Computed values

WAs2 (tungsten diarsenide) (Cmc21, #36) | r2SCAN meta-GGA | As–As nearest-neighbor distance 2.40 Å | minimum tungsten–arsenic bond distance d_min 2.59 Å
Ba3Sc2TaO9(10-10) surface (P-3m1, #164), top layer a half-occupied layer of O, then BaScO, 2 O and BaTaO | r2SCAN meta-GGA | workfunction 5.46 eV
RbCrIO6 (C2, #5) | r2SCAN meta-GGA | mean Cr spin magnetic moment including the spin polarization it induces 2 μB
MgZr3Pt2PdAl2 (Amm2, #38) | r²SCAN+SOC (remark: doubtful: it includes the strain energy of another functional's geometry) | formation energy from the elements -0.93 eV per atom
BaPdZnGa (R3m, #160) | r2SCAN meta-GGA | formation energy from the elements -0.54 eV per atom
Ca8Rh3Au2 (Cmmm, #65) | r2SCAN meta-GGA | ωp 1.96 eV | RMS Fermi velocity 3.65 ×10⁵ m/s | bulk resistivity × electron mean free path 48.6 ×10⁻¹⁶ Ω m² | lowest plasma frequency ωp 1.72 eV | maximum plasma frequency 2.20 eV | product of bulk resistivity and mean free path (ρ0λ) along the optimal axis 39.7 ×10⁻¹⁶ Ω m²
LuRuH4 (Ama2, #40) | r2SCAN meta-GGA | average volume of lutetium atoms by Bader partitioning 13.1 Å³ | average volume of ruthenium atoms by Bader partitioning 17.2 Å³ | average volume of hydrogen atoms by Bader partitioning 5.2 Å³
InCrVF6 (P312, #149), 300 K | r²SCAN+U | median group speed of heat-carrying modes in the direction of best heat conduction 1.5 km/s | median τph (heat carriers, highest-κ direction) 1.6 ps
glassy La40O60 (at.%), Lu_La center, site-averaged, EF at VBM, referenced to hcp Lu and dhcp La | r2SCAN meta-GGA (remark: the same calculation in HSE06 failed its lab check; a learned potential made the glass) | ΔEf (charge state +1) -0.43 eV | ΔEf (charge state 0) -0.38 eV | ΔEf (charge state -1) 3.03 eV
Ir3Ge7(110)/TaAs(001) interface | r²SCAN+rVV10 | shortest nearest-neighbor distance across the interface 2.55 Å
SrVI4 (C2/m, #12) | r²SCAN+U+rVV10 | calculated direct gap Eg^dir 2.84 eV | calculated Eg (with SOC) 2.77 eV
La2AgIn (P4/mmm) | r2SCAN meta-GGA | ωp 3.56 eV | RMS Fermi velocity 4.09 ×10⁵ m/s | bulk resistivity × electron mean free path 18.9 ×10⁻¹⁶ Ω m² | lowest plasma frequency ωp 3.46 eV | maximum plasma frequency 3.60 eV | product of bulk resistivity and mean free path (ρ0λ) along the optimal axis 17.6 ×10⁻¹⁶ Ω m²